Simulation summary

PmUSn3 in P4/mmm was studied in r2SCAN meta-GGA (remark: 4f moments left out; the magnetic order is undecided), where its net magnetic moment equals 0.00 μB per formula unit.
Within revTPSS, orthorhombic BaMnF4 in Cmc21, #36 (remark: in its own antiferromagnetic order) is found to have a net magnetic moment of 0.00 μB per formula unit.
Within r²SCAN+U, MnCO3 in P2/c is found to have a net magnetic moment of 0.00 μB per formula unit.
orthorhombic MnFePd2 in Pmmm, #47 was studied in DFT (PBE) (remark: not the ground state), where its net magnetic moment equals 7.62 μB per formula unit.
Within r²SCAN+rVV10, monoclinic Li2Ge3ON4 in Cm, #8 is found to have a net magnetic moment of 0.00 μB per formula unit.
Within r2SCAN meta-GGA, tetragonal KAlTe2 in I4/mcm, #140 is found to have a net magnetic moment of 0.00 μB per formula unit.
Within r2SCAN meta-GGA, trigonal Sr6CdH12Br2 in P-3, #147 is found to have a net magnetic moment of 0.00 μB per formula unit.
trigonal LiIrTe2 in P-3m1, #164 was studied in r2SCAN meta-GGA, where its net magnetic moment equals 0.00 μB per formula unit.